Simulation summary

Li3CrI4Br2 (space group #5) by r²SCAN+rVV10 (remark: the magnetic order is undecided) → magnetic moment 3.0 μB/formula unit
EuSnNP (space group P3m1) by DFT-PBE (remark: another spin order may be lower) → magnetic moment 6.45 μB per formula unit
Sm2RuAl3 (space group R-3m) by DFT-PBE (remark: 4f moments left out) → magnetic moment 0.00 μB per formula unit
KCdGaS3 (space group #17) by DFT-r2SCAN → total spin moment per formula unit 0.00 μB
Sr3Au4 (space group #148) by DFT-PBEsol → magnetic moment 0.00 μB per formula unit
Li2Cu5S5 (space group #160) by DFT-r2SCAN → total magnetic moment 0.00 μB per formula unit
HfTi2In (space group P4/mmm) by DFT-r2SCAN → total spin moment 0.00 μB per formula unit
Eu3Hf3Sb4 (space group #12) by DFT-r2SCAN (remark: the magnetic order is undecided) → net moment 21.77 μB/formula unit
Mo2Si (space group #70) by DFT-r2SCAN → magnetic moment 0.00 μB per formula unit
Sr3ZnSb2O9 (space group #164) by DFT-r2SCAN → magnetic moment 0.00 μB per formula unit
nickelous sulfate (NiSO4) (space group #63) by r²SCAN+U → magnetic moment 0.00 μB/formula unit
Ca2OS (space group Pmmn) by DFT-HSE06 → magnetic moment 0.00 μB/formula unit